DFT results

amorphous Hf16.67Si16.67O66.67
functional: r²SCAN+rVV10
remark: a learned potential made the glass; this method failed its lab check; its conductivities tend to be low
Allen–Feldman κ at 100 K: 0.314 W/mK
Allen–Feldman κ at 150 K: 0.415 W/mK
Allen–Feldman κ at 200 K: 0.488 W/mK
Allen–Feldman κ at 250 K: 0.543 W/mK
Allen–Feldman κ at 400 K: 0.643 W/mK
Allen–Feldman κ at 500 K: 0.680 W/mK

Pb2CdUO6 [P21/c]
functional: r²SCAN + spin-orbit coupling
900 K thermoelectric power (TEP) without doping: 892 uV/K

MgAlIn2 [I-4m2], -3% biaxial strain in the (001) plane
functional: LDA
average volume per atom: 20.7 Å³ per atom

Co2VGa [Fm-3m], (111) surface, outermost layer a half-occupied layer of Ga, subsurface Co
functional: r²SCAN
mean in-plane tensile surface stress: 2.0 N/m